Computed values

Task: estimate the DFT (r2SCAN) result for Ba4PbO5 (space group I4) (+2% biaxial strain in the (001) plane).
Answer: lowest optical phonon at the zone centre (negative if imaginary) -90.73 cm⁻¹, mean electronic relative permittivity 4.481, long-wavelength refractive index (mean over directions) 2.117 and birefringence (extraordinary less ordinary index) -0.042

Q: What does DFT-PBEsol give for NbAgCo4 (space group F-43m) (on the lattice of NbAgCu4)?
A: The lowest optical phonon at the zone centre (negative if imaginary) is 123.1 cm⁻¹.